DFT results

Compound	Symmetry	Functional	Result
LaFe2C2	I4/mmm	PBEsol+DMFT	largest paramagnetic-state d-shell local moment at long times 0.193 μ_B; largest equal-time local magnetic moment of any d shell 1.707 μ_B; mass enhancement factor 1.250
Tl3OsBr2Cl6	C2/m	r²SCAN+rVV10	occupied Br 4p band centre relative to the VBM -1.09 eV; occupation n_3p per Cl atom 5.3; occupied Cl 3p band centre relative to the VBM -3.24 eV